Computed values

Ga2PdPtV2 (#187) by r2SCAN (remark: not the ground state; doubtful) => volume of the unit cell (Z = 1) 85.70 Å³
Pb4Cs3F12 (#229) by r2SCAN => unit-cell volume 855.8 Å³, number of formula units Z 2
VPtGeSi (#6) by PET-OMat-S (machine-learned potential) => conventional cell volume 122.7 Å³, number of formula units Z 2
Au8FeMnSc2 (#139) by PET-OMat-S (machine-learned potential) => unit cell volume (24 atoms) 424.0 Å³, volume per atom 17.67 Å³
Mo3Ta5 (#65) by PBEsol => unit cell volume 266.6 Å³, number of atoms in the cell 16
Zn2HgSe2Te (#156) by Stillinger-Weber (force field) => unit-cell volume 157.4 Å³, number of atoms in the cell 6
Co(NO3)2·2H2O (P21/c) by r2SCAN+U+rVV10 => volume of the unit cell (Z = 2) 279.3 Å³, volume per atom 9.310 Å³
Bi2Sc6SbTe3 (#12) by PBEsol => unit cell volume (24 atoms) 601.3 Å³
silicon carbide (#4) by r2SCANh => unit-cell volume 581.3 Å³, number of atoms in the cell 56
WO3 (R3c) by r2SCAN => volume of the conventional unit cell (hexagonal axes, Z = 6) 323.8 Å³
BaLi2I4 (#111) by PBE => volume of the unit cell 328.7 Å³, number of atoms in the cell 7, volume per atom 46.96 Å³
PtZr2S4Se2 (#8) by rev-vdW-DF2 => unit-cell volume 392.3 Å³, number of atoms in the cell 18
V2Ta (#63) by PBEsol => cell volume 174.9 Å³, number of formula units Z 4, volume per atom 14.57 Å³
Al6Ni5Rh (#123) by LDA => unit cell volume 139.8 Å³, number of atoms in the cell 12
double perovskite strontium aluminum tantalate by r2SCAN => volume of the conventional unit cell (40 atoms) 473.4 Å³
γ-tellurium dioxide (#19) by optB88-vdW (remark: doubtful: it relaxed to a cell whose proportions differ from the given one's by over 8%) => conventional cell volume 188.2 Å³, number of atoms in the cell 12, volume per atom 15.68 Å³